r²SCAN+rVV10 predicts that RbBi4S6 (Cmcm, no. 63) has a density of states at the Fermi energy including spin-orbit interaction of 0.15 per eV per atom. r²SCAN+rVV10 predicts that InTeS (Cmcm, no. 63) has a density of states at the Fermi energy including spin-orbit interaction of 0.16 per eV per atom. r²SCAN gives Ba2Pd5Au12 (R-3m, no. 166) a density of states at the Fermi energy including spin-orbit interaction of 0.29 per eV per atom. r²SCAN+U+rVV10 predicts that Tl2MnBr5 (P4/mmm, no. 123) has a density of states at the Fermi energy including spin-orbit interaction of 0.16 per eV per atom. r²SCAN gives SrMgSn (P63mc, no. 186) a density of states at the Fermi energy including spin-orbit interaction of 0.06 per eV per atom. r²SCAN gives SrHg2 (Imma, no. 74) a density of states at the Fermi energy including spin-orbit interaction of 0.55 per eV per atom. r²SCAN gives Hf6CrTe2 (P-62m, no. 189) a density of states at the Fermi energy including spin-orbit interaction of 0.58 per eV per atom. r²SCAN gives Y2CuAuAl6 (P4mm, no. 99) a density of states at the Fermi energy including spin-orbit interaction of 0.24 per eV per atom. r²SCAN gives Ba2PtGe (P21/m) a density of states at the Fermi energy including spin-orbit interaction of 0.24 per eV per atom. r²SCAN gives CaMg14Hf (P-6m2, no. 187) a density of states at the Fermi energy including spin-orbit interaction of 0.51 per eV per atom and a cohesion energy calculated with SO coupling of 1.94 eV per atom. r²SCAN+rVV10 predicts that In3Te (I4/mmm, no. 139) has a density of states at the Fermi energy including spin-orbit interaction of 0.32 per eV per atom. r²SCAN gives CaYIr4 (F-43m, no. 216) a density of states at the Fermi energy including spin-orbit interaction of 0.91 per eV per atom and a cohesion energy calculated with SO coupling of 6.01 eV per atom. r²SCAN gives YPt3Ga3 (R-3, no. 148) a density of states at the Fermi energy including spin-orbit interaction of 0.24 per eV per atom. r²SCAN gives VW4Si3 (I4/mcm, no. 140) a density of states at the Fermi energy including spin-orbit interaction of 0.44 per eV per atom and a cohesion energy calculated with SO coupling of 6.40 eV per atom. r²SCAN predicts that Pd4Pt2Zn (C2/m) has a density of states at the Fermi energy including spin-orbit interaction of 1.07 per eV per atom. r²SCAN+rVV10 gives Ge2Sb2S5 (P-3m1, no. 164) a density of states at the Fermi energy including spin-orbit interaction of 0.11 per eV per atom. r²SCAN+rVV10 gives Ta2WTe2Se4 (P3m1, no. 156) a density of states at the Fermi energy including spin-orbit interaction of 0.40 per eV per atom. r²SCAN predicts that La2CuAu3Ga4 (P-4m2) has a density of states at the Fermi energy including spin-orbit interaction of 0.53 per eV per atom. r²SCAN predicts that MgNbPtCu (F-43m) has a density of states at the Fermi energy including spin-orbit interaction of 0.23 per eV per atom and a cohesion energy calculated with SO coupling of 4.66 eV per atom. r²SCAN gives Sr2CoAuN (P4/mmm, no. 123) a density of states at the Fermi energy including spin-orbit interaction of 0.42 per eV per atom. r²SCAN predicts that PtZnGa2 (Cmcm, no. 63) has a density of states at the Fermi energy including spin-orbit interaction of 0.27 per eV per atom. r²SCAN predicts that MgRuRhSb (F-43m, no. 216) has a density of states at the Fermi energy including spin-orbit interaction of 0.41 per eV per atom. r²SCAN predicts that Pd4Pt3Zn2 (C2/m) has a density of states at the Fermi energy including spin-orbit interaction of 0.84 per eV per atom. r²SCAN+rVV10 gives Sc3I7Cl (Cm, no. 8) a density of states at the Fermi energy including spin-orbit interaction of 0.38 per eV per atom.